r²SCAN run on Zr2FeAs in No. 11 finished: energy above the convex hull = 140 meV per atom, cohesive energy per atom = 5.41 eV per atom, DOS at EF = 0.52 per eV per atom, bare Sommerfeld coefficient = 4.88 mJ/(mol K²), ρ_calc = 7.16 g/cm³
r2SCAN+rVV10 run on BaCuBiP in No. 129 finished: energy above the convex hull = 81 meV per atom, cohesive energy per atom = 3.76 eV per atom, DOS at EF = 0.50 per eV per atom, bare Sommerfeld coefficient = 4.76 mJ/(mol K²), ρ_calc = 6.99 g/cm³, formation energy E_f calculated with spin–orbit coupling (SOC) = -0.650 eV per atom